Sc4AuInC2 (space group P-6m2) by r2SCAN → energy above hull (E_hull) 61 meV/atom, cohesive energy 5.34 eV per atom, density of states at the Fermi level 0.38 per eV per atom, unrenormalized Sommerfeld coefficient γ_0 7.20 mJ/(mol K²), ρ_calc 6.07 g/cm^3, ΔE_f with SOC -0.694 eV per atom
CaCr2Se4 (space group P2/m) by r2SCAN → constant-volume heat capacity at 50 K 44.8 J/(mol K), constant-volume heat capacity at 100 K 107.8 J/(mol K), constant-volume heat capacity at 200 K 152.6 J/(mol K), constant-volume heat capacity at 298 K 163.8 J/(mol K), constant-volume heat capacity at 600 K 172.2 J/(mol K), constant-volume heat capacity at 1000 K 173.6 J/(mol K)
Ti6C5 (space group C2/m) by r2SCAN+DMFT at 600 K with a fixed double counting → proportion of states on the magnetic ions at the poorer edge of the DMFT band gap, defined as 0 if the gap is absent or set by a broad band 0.00 %, electronic heat capacity coefficient by DMFT 6.9 mJ/(mol K²)
TiPtGa (space group P6_3/mmc), (11-20)-oriented surface, 6.5-Å-thick slab by PBEsol+DMFT → γ 8.832 mJ/(mol K²)
FeCo3Zn2 (space group Cmmm) by r2SCAN → energy above hull (E_hull) 111 meV/atom, cohesive energy 3.63 eV per atom, density of states at the Fermi level 0.63 per eV per atom, unrenormalized Sommerfeld coefficient γ_0 8.94 mJ/(mol K²), ρ_calc 8.64 g/cm^3
Zr6Au16Al7 (space group Fm-3m) by r2SCAN → energy above hull (E_hull) 0.0 meV/atom, cohesive energy 4.52 eV per atom, density of states at the Fermi level 0.26 per eV per atom, unrenormalized Sommerfeld coefficient γ_0 18.0 mJ/(mol K²), ρ_calc 12.55 g/cm^3, ΔE_f with SOC -0.619 eV per atom
Na4Ga3Ge3O12Br (space group P-43n) by r2SCAN → constant-volume heat capacity at 50 K 94 J/(mol K), constant-volume heat capacity at 100 K 218 J/(mol K), constant-volume heat capacity at 200 K 361 J/(mol K), constant-volume heat capacity at 298 K 437 J/(mol K), constant-volume heat capacity at 600 K 527 J/(mol K), constant-volume heat capacity at 1000 K 557 J/(mol K)
BaCaAu2Sn2 (space group P-3m1) by r2SCAN → energy above hull (E_hull) 8 meV/atom, cohesive energy 3.71 eV per atom, density of states at the Fermi level 0.33 per eV per atom, unrenormalized Sommerfeld coefficient γ_0 4.62 mJ/(mol K²), ρ_calc 8.24 g/cm^3, ΔE_f with SOC -0.810 eV per atom